Calculated properties

* triclinic bismuth zinc vanadium oxide BiZn₂VO₆ (space group P1̄), tin-for-bismuth substitution: HSE06 hybrid DFT (remark: further charges may be stable) transition level above valence band (+1/-1) 2.48 eV, transition level below conduction band (+1/-1) 1.57 eV